According to rev-vdW-DF2, Br1 Ca1 Cl3 Sr1 (R3m, #160) has a conventional cell volume (hexagonal axes) of 507.7 Å³ and a number of atoms in the cell of 18.
According to EAM (force field), Al1 Ni5 (P4/mmm, #123) (remark: doubtful: it relaxed to a cell whose proportions differ from the given one's by over 8%) has a conventional cell volume of 71.62 Å³ and a number of formula units Z of 1.
At the PET-OMat-S (machine-learned potential) level, Mo1 Pt5 (P4/mmm, #123) shows a conventional cell volume (Z = 1) of 93.19 Å³.
At the PBE level, SnSi3 (Fmm2) shows a conventional cell volume of 403.3 Å³, a number of atoms in the cell of 16 and a volume per atom of 25.20 Å³.
At the r2SCAN level, Ni1 Rh3 (I4/mmm, #139) shows a conventional cell volume (Z = 2) of 104.6 Å³.
According to PET-OMat-S (machine-learned potential), Si7 Sn1 (C2/m, #12) has a conventional cell volume of 704.8 Å³ and a number of atoms in the cell of 32.
At the PBEsol level, Ca6 Ir1 Sr2 (Fm-3m, #225) shows a conventional cell volume of 1418 Å³ and a number of formula units Z of 4.
According to HSE06, Ag1 Cs2 Cu1 Te2 (P-6m2, #187) has a conventional cell volume (6 atoms) of 217.4 Å³.
According to HISS, Hg5 Mg1 Se4 Te2 (P3m1, #156) has a conventional cell volume of 364.3 Å³ and a number of atoms in the cell of 12.
According to r2SCAN, MgGeO3 (Pbca) has a conventional cell volume (Z = 16) of 901.6 Å³ and a volume per atom of 11.27 Å³.
At the PET-OMAD-S+D3(BJ) (machine-learned potential) level, Au1 Ca1 Ge1 Na1 S4 (C2, #5) shows a conventional cell volume of 343.6 Å³, a number of atoms in the cell of 16 and a volume per atom of 21.47 Å³.
According to r2SCAN, margarosanite (Ca2PbSi3O9) has a conventional cell volume (30 atoms) of 393.9 Å³.
At the r2SCAN level, O2 Se1 Tm2 (P-3m1, #164) shows a conventional cell volume (5 atoms) of 81.90 Å³.
According to r2SCAN+rVV10, Cl8 Fr1 In3 (P-3m1, #164) has a conventional cell volume of 503.5 Å³ and a number of formula units Z of 1.
At the PBE+D3(BJ) level, S4 Sn1 Ta1 (P2/m, #10) shows a conventional cell volume (Z = 1) of 127.6 Å³.
At the PET-OMAD-S (machine-learned potential) level, As3 Ga4 Sb1 (P3m1, #156) shows a conventional cell volume of 192.9 Å³, a number of atoms in the cell of 8 and a volume per atom of 24.11 Å³.